DFT results

With r2SCAN, we obtain for NbGa2 in I41/amd a cell volume V (24 atoms) of 386.2 Å³.

With LDA, we obtain for KRbCs₄As₂ in P6̄m2 a cell volume (8 atoms) of 315.7 Å³.

Calculations on NiCu in P-6m2 with PBEsol yield a volume of the unit cell (Z = 1) of 21.52 Å³.

Calculations on SnZnZr in P6₃/mmc with LAK yield a cell volume V of 123.2 Å³ and a number of formula units Z of 2.